Computed values

r2SCAN meta-GGA predicts that Ru1 Zr3 (#63) has a plasma frequency of 3.42 eV, a rms Fermi velocity of 2.84 ×10⁵ m/s, a resistivity times mean free path of 13.2 ×10⁻¹⁶ Ω m², a lowest plasma frequency of 2.63 eV, a highest plasma frequency of 4.39 eV and a resistivity times mean free path along best axis of 8.79 ×10⁻¹⁶ Ω m².

r2SCAN with HSE06 band edges predicts that a germanium-on-sulfur antisite defect (Ge_S) in Ag2 Be1 Ge1 S4 (#82) (under the most favorable growth conditions for the defect) has a formation energy with Fermi level at valence band top (charge -2) of 6.70 eV.

r2SCAN+U predicts that Co2Fe3W(PO4)6 (R3) has an electrons per atom (filled shells, P 3p) of 1.0, a band centre from the valence band top (filled shells, P 3p) of -6.18 eV, an electrons per atom (filled shells, O 2p) of 5.1 and a band centre from the valence band top (filled shells, O 2p) of -4.01 eV.

r2SCAN+rVV10 predicts that Br1 Cl1 H1 Y1 (#160) has a field gradient Vzz (Br) of 4.91 ×10²¹ V/m², a field gradient's asymmetry (Br) of 0.00, a quadrupole coupling size (Br) of 36.6 MHz, a highest NQR line (Br) of 18.3 MHz, a field gradient Vzz (Cl) of 0.45 ×10²¹ V/m² and a field gradient's asymmetry (Cl) of 0.00.